First-principles data

At the PBE0 level, SrZrF6 (strontium hexafluorozirconate) [Cmme] shows a formation energy of -4.04 eV/atom.
According to r2SCAN, CuMg2O3 [C2/m] has a formation energy of -2.20 eV/atom.
According to PBEsol+D3(BJ), ordered In0.8Ga0.2Sb0.6As0.4 [Cm] has a formation energy of -0.06 eV/atom.
At the r2SCAN+rVV10 level, RbAsF6 (rubidium hexafluoroarsenate(V)) [R-3] shows a formation energy of -2.70 eV/atom.
At the r2SCAN level, Na2FeInO4 [Pmm2] shows a formation energy of -1.68 eV/atom.
At the MACE-MPA-0 (machine-learned potential) level, TaRhCoAl [P4mm] shows a formation energy of -0.61 eV/atom.
At the HSE06 level, Ba2MgP2 [Cmc21] shows a formation energy of -1.14 eV/atom.
According to r2SCAN, RaBaPbO4 [P4/mmm] has a formation energy of -2.17 eV/atom.
According to r2SCAN, ZrBeP2 [P3m1] has a formation energy of -0.81 eV/atom.
At the HSE06 level, Ba3SrHfSb2Se3 [R3m] shows a formation energy of -1.71 eV/atom.
At the r2SCAN level, Sc2B2S [R-3m] shows a formation energy of -1.32 eV/atom.
According to r2SCAN, SrRh2Ga2 [I4/mmm] has a formation energy of -0.76 eV/atom.